Simulation summary

## tetragonal Yb-Pd-Cd compound Yb2Pd2Cd (space group P4/mbm)
DFT (r2SCAN) results
4d-projected electron count per Cd site in the occupied bands: 9.9
occupied Cd 4d band center relative to the Fermi level: -8.95 eV

## Sr2SnSi (space group Amm2)
DFT (r2SCAN) results
unscreened Drude plasma frequency ħω_p: 2.38 eV
lowest principal unscreened plasma frequency: 1.58 eV
lowest plasmon frequency: 11.64 eV
solar absorptance α_s (opaque): 62 %
visible light transmission (VLT) through a 10 nm film: 27 %
hyperbolic window width: 0.00 eV

## tetragonal MgMnTe2 (magnesium manganese telluride) (space group P-4m2), evaluated at temperature T = 300 K
r²SCAN+rVV10 results
frequency ω at which the normalized cumulative κ_L reaches 50%: 28 1/cm
frequency ω at which the normalized cumulative κ_L reaches 90%: 59 1/cm

## rhombohedral Fe-Co-In compound Fe4CoIn2 (space group R-3m)
DFT (LDA) results
heat of formation: 0.1 eV per atom